With HSE06, we obtain for CrO6PoSb (P-31c) a magnitude of the largest Cr magnetic moment within atomic spheres of 2.45 μB.
With HSE06, we obtain for CeNiSb (F-43m) a calculated min. direct gap of 1.42 eV.